First-principles data

Task: estimate the MACE-MPA-0+D3(BJ) (machine-learned potential) result for Rb₂TlFeO₄ (I4̄, #82) (remark: not the ground state).
Answer: cell volume V 302.1 Å³ and number of formula units Z 2

Q: What does rMS-RPBEl give for Rb2HOBr (P21/m)?
A: The unit cell volume (Z = 2) is 307.1 Å³ and the volume per atom is 30.71 Å³.

Task: estimate the DFT (r2SCAN) result for Sr₇V₄Te₁₂O₄₁ (P1̄, #2).
Answer: cell volume 1021 Å³, number of atoms in the cell 64 and volume per atom 15.96 Å³

Task: estimate the PET-OMat-S (machine-learned potential) result for Cs₂MnCl₄Br₂ (I4/mmm, #139).
Answer: cell volume (Z = 2) 609.5 Å³

Task: estimate the optPBE-vdW result for AgCu₂PS₄ (I4̄2m, #121).
Answer: conventional cell volume (Z = 2) 307.7 Å³ and volume per atom 19.23 Å³

Task: estimate the r2SCAN+rVV10 result for C₁₂H₂₃BrO₃ (P1̄, #2).
Answer: unit cell volume (78 atoms) 659.1 Å³

Task: estimate the optB86b-vdW result for TlF (Fm-3m).
Answer: unit cell volume (Z = 4) 174.1 Å³

Task: estimate the DFT (r2SCAN) result for antifluorite K₂S.
Answer: cell volume V 406.5 Å³, number of atoms in the cell 12 and volume per atom 33.87 Å³